Calculations on ReAg₃Br₂F₆ in C2/m with r2SCAN yield an electron DOS effective mass of 7.3 m_0, an effective conduction band density of states (300 K) of 4.9e+20 per cm³, an energy separation to the next conduction band of the same spin of 0.84 eV, a hole effective mass of 4.0 m_0, a valence band DOS mass of 4.1 m_0 and a hole effective density of states (Nv) at 300 K of 2.1e+20 per cm³. Calculations on RaLi₄P₂ in R-3m with r2SCAN yield an electron DOS effective mass of 1.0 m_0, an effective conduction band density of states (300 K) of 2.5e+19 per cm³, an energy separation to the next conduction band of 1.47 eV, a hole effective mass of 0.85 m_0, a valence band DOS mass of 1.6 m_0 and a hole effective density of states (Nv) at 300 K of 5.3e+19 per cm³. Calculations on TiSc₃O₆ in P-1 with r²SCAN+U yield an electron DOS effective mass of 2.4 m_0, an effective conduction band density of states (300 K) of 9.3e+19 per cm³, an energy separation to the next conduction band of the same spin of 0.06 eV, an energy separation to the opposite-spin conduction band minimum of 0.18 eV, a hole effective mass of 8.7 m_0 and a valence band DOS mass of 5.9 m_0. With r2SCAN, we obtain for IrIn₂MgO₆ in R3 an electron DOS effective mass of 9.5 m_0, an effective conduction band density of states (300 K) of 7.4e+20 per cm³, an energy separation to the next conduction band of the same spin of 1.01 eV, a hole effective mass of 2.9 m_0, a valence band DOS mass of 4.4 m_0 and a hole effective density of states (Nv) at 300 K of 2.3e+20 per cm³. With r²SCAN+U, we obtain for PuFeY₂O₈ in Cmmm an electron DOS effective mass of 20 m_0, an effective conduction band density of states (300 K) of 2.2e+21 per cm³, an energy separation to the next conduction band of the same spin of 0.05 eV, a hole effective mass of 3.3 m_0, a valence band DOS mass of 4.1 m_0 and a hole effective density of states (Nv) at 300 K of 2.1e+20 per cm³. With r²SCAN+rVV10, we obtain for Rb2PbPuBr8 in P2/m an electron DOS effective mass of 9.8 m_0, an effective conduction band density of states (300 K) of 7.6e+20 per cm³, an energy separation to the next conduction band of the same spin of 0.13 eV, an energy separation to the opposite-spin conduction band minimum of 1.22 eV, a hole effective mass of 3.7 m_0 and a valence band DOS mass of 4.5 m_0. With r²SCAN+U, we obtain for Fe₂P₂O₇ (ferrous pyrophosphate) in P2₁/c an electron DOS effective mass of 15 m_0, an effective conduction band density of states (300 K) of 1.4e+21 per cm³, an energy separation to the next conduction band of the same spin of 0.00 eV, a hole effective mass of 42 m_0, a valence band DOS mass of 29 m_0 and a hole effective density of states (Nv) at 300 K of 3.9e+21 per cm³. Calculations on lutetium nickelate perovskite in P2₁/c with r²SCAN+U yield an electron DOS effective mass of 3.2 m_0, an effective conduction band density of states (300 K) of 1.4e+20 per cm³, an energy separation to the next conduction band of the same spin of 0.00 eV, an energy separation to the opposite-spin conduction band minimum of 1.32 eV, a hole effective mass of 0.89 m_0 and a valence band DOS mass of 1.4 m_0. Calculations on AgFr₂SbCl₆ in Fm-3m with r²SCAN+rVV10 yield an electron DOS effective mass of 0.93 m_0, an effective conduction band density of states (300 K) of 2.2e+19 per cm³, an energy separation to the next conduction band of 1.85 eV, a hole effective mass of 0.43 m_0, a valence band DOS mass of 1.2 m_0 and a hole effective density of states (Nv) at 300 K of 3.1e+19 per cm³. Calculations on V₃Tl₂Br₈ in C2/m with r²SCAN+U+rVV10 yield an electron DOS effective mass of 3.7 m_0, an effective conduction band density of states (300 K) of 1.8e+20 per cm³, an energy separation to the next conduction band of the same spin of 0.01 eV, an energy separation to the opposite-spin conduction band minimum of 0.08 eV, a hole effective mass of 7.9 m_0 and a valence band DOS mass of 7.8 m_0. With r²SCAN+U, we obtain for InTiVF6 in C2/c an electron DOS effective mass of 29 m_0, an effective conduction band density of states (300 K) of 3.9e+21 per cm³, an energy separation to the next conduction band of the same spin of 0.00 eV, a valence band DOS mass of 23 m_0, a hole effective density of states (Nv) at 300 K of 2.8e+21 per cm³ and a spacing between the uppermost valence band and the next one of like spin of 0.00 eV. Calculations on In₂AgSbTe₂ in Cmc2₁ with r²SCAN+rVV10 yield an electron DOS effective mass of 0.086 m_0, an effective conduction band density of states (300 K) of 6.3e+17 per cm³, an energy separation to the next conduction band of 0.35 eV, a hole effective mass of 0.62 m_0, a valence band DOS mass of 1.7 m_0 and a hole effective density of states (Nv) at 300 K of 5.7e+19 per cm³. With r²SCAN+rVV10, we obtain for K5SnAs3 in P21/c an electron DOS effective mass of 0.20 m_0, an effective conduction band density of states (300 K) of 2.2e+18 per cm³, an energy separation to the next conduction band of 0.54 eV, a hole effective mass of 3.3 m_0, a valence band DOS mass of 3.6 m_0 and a hole effective density of states (Nv) at 300 K of 1.7e+20 per cm³. Calculations on C₁₃H₁₀ClN₃OS in P-1 with r²SCAN+rVV10 yield an electron DOS effective mass of 8.6 m_0, an effective conduction band density of states (300 K) of 6.4e+20 per cm³, an energy separation to the next conduction band of 0.04 eV, a hole effective mass of 42 m_0, a valence band DOS mass of 17 m_0 and a hole effective density of states (Nv) at 300 K of 1.7e+21 per cm³. With r²SCAN+U, we obtain for V₃Sr₂O₉ in P2₁/c an electron DOS effective mass of 4.9 m_0, an effective conduction band density of states (300 K) of 2.7e+20 per cm³, an energy separation to the next conduction band of the same spin of 0.00 eV, a valence band DOS mass of 17 m_0, a hole effective density of states (Nv) at 300 K of 1.8e+21 per cm³ and a spacing between the uppermost valence band and the next one of like spin of 0.00 eV. With r²SCAN+U, we obtain for CaTi2O4 in I41/a an electron DOS effective mass of 2.6 m_0, an effective conduction band density of states (300 K) of 1e+20 per cm³, an energy separation to the next conduction band of the same spin of 0.00 eV, a hole effective mass of 33 m_0, a valence band DOS mass of 20 m_0 and a hole effective density of states (Nv) at 300 K of 2.2e+21 per cm³. Calculations on C24H42As2Br2Pd in P-1 with r²SCAN+rVV10 yield an electron DOS effective mass of 2.6 m_0, an effective conduction band density of states (300 K) of 1.1e+20 per cm³, an energy separation to the next conduction band of 1.90 eV, a hole effective mass of 11 m_0, a valence band DOS mass of 7.1 m_0 and a hole effective density of states (Nv) at 300 K of 4.8e+20 per cm³. Calculations on TaMgF₆ in P-1 with r2SCAN yield an electron DOS effective mass of 21 m_0, an effective conduction band density of states (300 K) of 2.4e+21 per cm³, an energy separation to the next conduction band of the same spin of 0.00 eV, an energy separation to the opposite-spin conduction band minimum of 0.37 eV, a hole effective mass of 20 m_0 and a valence band DOS mass of 10 m_0. With r2SCAN, we obtain for PaLaCa₂N₄ in P2/m an electron DOS effective mass of 0.70 m_0, an effective conduction band density of states (300 K) of 1.5e+19 per cm³, an energy separation to the next conduction band of 0.22 eV, a hole effective mass of 3.2 m_0, a valence band DOS mass of 7.9 m_0 and a hole effective density of states (Nv) at 300 K of 5.5e+20 per cm³. With r²SCAN+rVV10, we obtain for Sr₃NaSb₂H in Immm an electron DOS effective mass of 1.5 m_0, an effective conduction band density of states (300 K) of 4.5e+19 per cm³, an energy separation to the next conduction band of 0.30 eV, a hole effective mass of 0.39 m_0, a valence band DOS mass of 1.5 m_0 and a hole effective density of states (Nv) at 300 K of 4.8e+19 per cm³. With r²SCAN+rVV10, we obtain for Cs₄PCl in R-3m an electron DOS effective mass of 0.26 m_0, an effective conduction band density of states (300 K) of 3.4e+18 per cm³, an energy separation to the next conduction band of 1.10 eV, a hole effective mass of 2.9 m_0, a valence band DOS mass of 7.8 m_0 and a hole effective density of states (Nv) at 300 K of 5.4e+20 per cm³. Calculations on InLaBa₂S₅ in Cmc2₁ with r²SCAN+rVV10 yield an electron DOS effective mass of 0.37 m_0, an effective conduction band density of states (300 K) of 5.7e+18 per cm³, an energy separation to the next conduction band of 0.52 eV, a hole effective mass of 1.5 m_0, a valence band DOS mass of 2.2 m_0 and a hole effective density of states (Nv) at 300 K of 8.2e+19 per cm³. With r²SCAN+rVV10, we obtain for AgK₃Rb₂Br₆ in C2/m an electron DOS effective mass of 0.41 m_0, an effective conduction band density of states (300 K) of 6.6e+18 per cm³, an energy separation to the next conduction band of 2.31 eV, a hole effective mass of 15 m_0, a valence band DOS mass of 13 m_0 and a hole effective density of states (Nv) at 300 K of 1.1e+21 per cm³. Calculations on Cd₅V₃O₂₅P₆ in C2/c with r²SCAN+U yield an electron DOS effective mass of 14 m_0, an effective conduction band density of states (300 K) of 1.3e+21 per cm³, an energy separation to the next conduction band of the same spin of 0.00 eV, an energy separation to the opposite-spin conduction band minimum of 0.18 eV, a hole effective mass of 28 m_0 and a valence band DOS mass of 11 m_0.